We ran DFT (r2SCAN) on AgInGa5 (P4/mmm) (+2.4% (110) biaxial strain, out-of-plane dimension fixed) and found that its mean nearest-neighbour distance is 2.905 Å, its min. Ag–1NN distance is 2.887 Å and its maximum distance from Ag to its first-shell neighbors is 2.956 Å. We ran DFT (r2SCAN) on the (010) surface plane of Au4Al (Cmmm) (t_film = 14.6 Å) and found that its mean nearest-neighbour distance is 2.599 Å, its film thickness t from the outermost nuclear positions is 12.90 Å and its minimum nearest-neighbour distance is 2.562 Å. We ran hybrid DFT (HSE06) on 4H-SiC (P63mc) (+2.4% [1-100]/[0001] shear strain) and found that its mean nearest-neighbour distance is 1.874 Å, its min. C–1NN distance is 1.872 Å and its maximum distance from C to its first-shell neighbors is 1.891 Å. When the (010) surface plane of Ga5P2Sb3 (Imm2) (t_film = 10.3 Å) is calculated with hybrid DFT (HSE06), the mean nearest-neighbour distance is 2.459 Å, the film thickness t from the outermost nuclear positions is 8.833 Å and the minimum nearest-neighbour distance is 2.350 Å. We ran DFT (r2SCAN) on VTa3Nb2C6 (P3m1) (same cell size and shape as HfTa3Nb2C6) and found that its mean nearest-neighbour distance is 2.237 Å and its average V-site bond length (6 nearest neighbors) is 2.192 Å. We ran HSE06+D3 on InCl2Br (C2/m) (+1.5% [010]/[001] shear strain) and found that its mean nearest-neighbour distance is 2.569 Å, its min. Cl–1NN distance is 2.536 Å and its maximum distance from Cl to its first-shell neighbors is 2.541 Å. When NiSi (Pmmn) (+1.12% [001]/[010] shear strain) is calculated with DFT (r2SCAN), the mean nearest-neighbour distance is 2.330 Å, the min. Ni–1NN distance is 2.330 Å and the maximum distance from Ni to its first-shell neighbors is 2.661 Å.